Calculated properties

## Ca2ZnY [P4mm]
TPSS results
computed E_gap: 0.00 eV

## Sr2PdZn3 [Pmm2]
r2SCAN results
spectral position of the reflectivity minimum: 650 nm
dip reflectivity R_dip: 61 %

## SrGeN2 [Pbca]
r2SCAN results
E_hull: 33 meV atom⁻¹
E_coh: 4.51 eV atom⁻¹
density ρ: 5.41 g/cm^3

## (Y0.375Lu0.625)2O3 [Ia-3], random alloy
HSE06 results
computed band gap with SOC: 5.29 eV
computed minimum direct band gap: 5.46 eV
computed band gap bowing parameter: 0.16 eV
SOC-corrected bandgap bowing parameter: 0.41 eV

## Ca3MgCu2 [P4/mmm], -1% (100) biaxial strain
r2SCAN results
min. optical phonon freq. at Γ (imag. as negative): 71.47 1/cm

## EuIr2B2 [Fddd]
r2SCAN results
Eu 5d electron count per atom (filled states): 1.6
occupied Eu 5d band center relative to the Fermi level: -4.02 eV
Eu 4f electron count per atom (filled states): 6.8
occupied Eu 4f band center relative to the Fermi level: -0.33 eV
Ir 5d electron count per atom (filled states): 7.8
occupied Ir 5d band center relative to the Fermi level: -3.91 eV

## Ca2MgSi2O7 [P-421m]
r2SCAN results
maximum Pockels coefficient r_max: 0.06 pm/V
(n³r)_max: 0.27 pm/V
largest n³r divided by the dielectric constant along the field: 0.02 pm/V

## TeO2 (110) on SrMg2As2 (0001)
r2SCAN+rVV10 results
interfacial work of separation: 1.35 J m-2
minimum interfacial distance: 1.90 Å
interface dipole potential step ΔV: -0.110 eV

## Zn4Ti3Ge3O16 [R32], (01-12) surface
r2SCAN results
specific surface energy: 1.90 J m-2

## ZrTeSe [P-3m1]
r2SCAN+D3(BJ) results
C33: 37.05 GPa
C44: 12.13 GPa
Poisson's ratio (Voigt–Reuss–Hill average): 0.218

## Hf2ZrPd3 [P4/mmm]
r2SCAN results
worst-axis resistivity scaling figure of merit ρ_0 × λ: 27.7 ×10⁻¹⁶ Ω m²
transport spin polarization P_t: -1 %

## amorphous Al–Mg–Hf–Si–O–N (28.2 at.% Al, 12.1 at.% Mg, 2.2 at.% Hf, 2.2 at.% Si, 39.2 at.% O and 16 at.% N)
r2SCAN with HSE06's shift results
remark: a learned potential made the glass
computed optical band gap E_g from the Tauc plot: 4.464 eV
refractive index n at λ = 633 nm: 1.818

## KThPt2Sb2 [P-3m1]
r2SCAN+rVV10 results
spectral position of the reflectivity minimum: 480 nm
dip reflectivity R_dip: 23 %

## La2RhIrIn4 [Amm2]
r2SCAN results
bare conduction-electron plasma energy E_p: 3.64 eV
minimum Drude plasma frequency over polarization directions: 3.54 eV
lowest plasmon energy ħω_pl: 12.65 eV
solar absorptivity of the opaque material: 47 %
fraction of daylight transmitted by a 10-nm-thick film: 23 %
spectral extent of optical hyperbolicity: 0.00 eV

## GaAsSb (Sb content 43.75%)/InAlAs (In content 12.5%) heterojunction (substrate: AlAs0.75Sb0.25(001))
HSE06 with spin–orbit coupling results
conduction band discontinuity ΔE_c (positive if higher in the second layer): 0.167 eV
valence band discontinuity ΔE_v (positive if higher in the first layer): 0.875 eV
computed band gap E_g of the first layer: 0.796 eV
computed band gap E_g of the second layer: 1.84 eV

## MgZrS3 [P21/m]
r2SCAN results
bulk modulus B_0: 52 GPa

## α-mercuric iodide [P4_2/nmc], holes
r2SCAN with spin–orbit coupling results
highest power factor normalised by the relaxation time at room temperature with a Seebeck coefficient of magnitude no less than 100 microvolts per K: 3.0 ×10¹⁰ W/(m K² s)
highest power factor normalised by the relaxation time at 600 K with a Seebeck coefficient of magnitude no less than 100 microvolts per K: 12 ×10¹⁰ W/(m K² s)

## Rh2WO6 [P-31m], temperature: 300
r2SCAN+U results
maximum directional κ_L at room temperature from the r2SCAN+U phonon Boltzmann transport equation: 32.94 W/m·K
average lattice thermal conductivity of the isotopically pure crystal at room temperature (BTE, r2SCAN+U): 31.49 W/m·K
Γ_4ph/Γ_total of heat-carrying phonons at room temperature (r2SCAN+U, BTE): 2.0 %
phonon mean free path at 50% cumulative lattice thermal conductivity at room temperature (BTE, r2SCAN+U): 89.0 nm
a-axis lattice thermal conductivity κ_lat at room temperature (r2SCAN+U, phonon BTE): 32.94 W/m·K
r2SCAN+U phonon thermal conductivity in the b direction at room temperature from the Boltzmann transport equation: 32.94 W/m·K

## Ca4Pt3Au [P4/mmm]
r2SCAN results
Pt 5d electron count per atom (filled states): 9.5
occupied Pt 5d band center relative to the Fermi level: -2.70 eV
Au 5d electron count per atom (filled states): 9.8
occupied Au 5d band center relative to the Fermi level: -4.88 eV

## IrF3 [R-3c]
r2SCAN results
Ir 5d electron count per atom (filled states): 6.9
iridium 5d band centre (filled states only, valence band top at zero): -2.32 eV
F 2p electron count per atom (filled states): 5.5
fluorine 2p band centre (filled states only, valence band top at zero): -6.08 eV

## TiVCo [Cmcm]
r2SCAN results
shear modulus G: 78.7 GPa
Young's modulus: 204 GPa
Poisson's ratio σ: 0.30
density ρ: 6.56 g/cm^3
K: 170 GPa
elastic anisotropy (universal index): 0.08

## AgRhPuO6 [C2/c]
r2SCAN results
density of states at the Fermi energy including spin-orbit interaction: 0.35 per eV per atom

## Ho2Al [Pnma]
r2SCAN results
ratio of absorption cross-section to particle volume for a small sphere suspended in water at wavelengths of 400 to 700 nm: 17 μm²/μm³
ratio of absorption cross-section to particle volume for a small sphere suspended in water at wavelengths of 700 to 1350 nm: 5.3 μm²/μm³

## α-quartz silica [P3_221], B–Cu complex (B(Si)–Cu(i))
HSE06 results
(+1/0) defect level above the top of the valence band: 2.69 eV
(+1/0) defect level below the bottom of the conduction band: 5.09 eV

## Ca2Pt7CuP3 [I-4m2], neutral Pt vacancy (site 2 of 4), 26-atom cell
r2SCAN+SOC results
density of states N(E) averaged over approximately E_F ± 0.4 eV: 0.438 states/eV per atom

## Pd15GaBi4 [P4/mmm]
r2SCAN results
ratio of absorption cross-section to particle volume for a small sphere suspended in water at wavelengths of 400 to 700 nm: 12 μm²/μm³
ratio of absorption cross-section to particle volume for a small sphere suspended in water at wavelengths of 700 to 1350 nm: 3.2 μm²/μm³

## C8H4N2Se2 [P2_1/c], at 1 gigapascals
MACE-MPA-0+D3(BJ) (machine-learned potential) results
remark: without LO-TO splitting
top zone-centre optical mode: 3152 1/cm

## (111)-oriented Ta4AlGe surface [I422]
r2SCAN results
WF: 4.14 eV

## AgBi2SnSe4 [P2/m]
r2SCAN+rVV10 results
electric field gradient V_zz at Ag: -1.12 ×10²¹ V/m²
silver electric field gradient (EFG) asymmetry parameter: 0.66
electric field gradient V_zz at Sn: -3.91 ×10²¹ V/m²
tin electric field gradient (EFG) asymmetry parameter: 0.43

## Y2Pd3Si2 [C2/m]
r2SCAN results
shear modulus G: 51.8 GPa
Young's modulus: 136 GPa
Poisson's ratio σ: 0.32
density ρ: 7.26 g/cm^3
K: 123 GPa
elastic anisotropy (universal index): 0.90

## TiW [Pbcm]
r2SCAN results
orbital-resolved DOS at E_F for Ti 3d (eV⁻¹ per Ti atom): 1.43
orbital-resolved DOS at E_F for W 5d (eV⁻¹ per W atom): 0.68

## Ga2SeS2 [I41md]
r2SCAN+rVV10 results
bulk modulus B_0: 33 GPa